Calculated properties

formula & symmetry & functional & result \\
\hline
trigonal C6 Si5 Ta1 & P31m, no. 157 & PBE & conventional cell volume 133.1 Å³; number of atoms in the cell 12 \\
fcc Pt & - & HISS & cell volume 60.01 Å³; number of atoms in the cell 4 \\
α-cristobalite GeO$_{2}$ & - & PBE & volume of the conventional unit cell 189.8 Å³; number of atoms in the cell 12; volume per atom 15.81 Å³ \\
RbCd2BO3BrCl & R3 & PBEsol & cell volume V (hexagonal axes) 697.9 Å³; number of formula units Z 3; volume per atom 25.85 Å³ \\
tetragonal Ge1 Pb1 Se4 Zn1 & I-4, no. 82 & r2SCAN & conventional cell volume 417.1 Å³; number of atoms in the cell 14 \\
rhombohedral O3 Ti1 V1 & R3c, no. 161 & r2SCAN+U+rVV10 & volume of the conventional unit cell (hexagonal axes) 309.6 Å³; number of formula units Z 6 \\
B1 YS & - & vdW-DF3-opt1 & unit cell volume 164.8 Å³; number of formula units Z 4 \\
triclinic Ce2 I6 La1 & P-1, no. 2 & r2SCAN+rVV10 & unit cell volume (18 atoms) 730.3 Å³ \\
AgBa2Br5 & C2/c & r2SCAN & unit cell volume (32 atoms) 1059 Å³ \\
Mn2Au8In & C2/m & r2SCAN & unit-cell volume 384.1 Å³; number of atoms in the cell 22; volume per atom 17.46 Å³ \\
triclinic C$_{9}$H$_{8}$INO$_{2}$S & P-1, no. 2 & PET-MAD-S 1.6+D3(BJ) (machine-learned potential) & unit-cell volume (Z = 2) 532.5 Å³ \\
cubic N4 Sc1 Ta3 & Pm-3m, no. 221 & r2SCAN & unit cell volume (8 atoms) 85.20 Å³ \\